Simulation summary

When Ti3Cu2Al [P4/mmm] is calculated with r2SCAN meta-GGA, the enthalpy of formation is -0.20 eV per atom.